First-principles data

[DFT (r2SCAN)] NaBaCoH6 (space group F-43m) (remark: not an altermagnet): spin polarisation of a current along its best direction = 0.00 %, largest altermagnetic splitting = 0.00 eV, mean altermagnetic splitting = 0.000 eV